Simulation summary

At the PBEsol level, ZnH2CdO2Cl2 (space group No. 156) shows a hole mass (harmonic mean over directions) of 1.351 m_e, a shear modulus (Hill average) of 11.33 GPa, a Young's modulus (Hill average) of 31.15 GPa, an elastic constant C11 of 90.87 GPa and an elastic constant C12 of 53.01 GPa.
At the SCAN+rVV10 level, MgHgS2 (space group P3m1) shows a hole mass (harmonic mean over directions) of 0.357 m_e.
At the r2SCAN level, LaTlS2 (space group No. 160) shows a hole mass (harmonic mean over directions) of 0.482 m_e.
According to r²SCAN+D3(BJ), BiNbO4 (space group No. 36) has a hole mass (harmonic mean over directions) of 1.502 m_e.